Simulation summary

r2SCAN, harmonic gives the sodium lithium gold sulfide Na2Li3AuS3 (space group C2/m) (element: Au) a single-axis r.m.s. atomic displacement √⟨u²⟩ of Au at T = 298 K (r2SCAN meta-GGA) of 0.114 angstrom.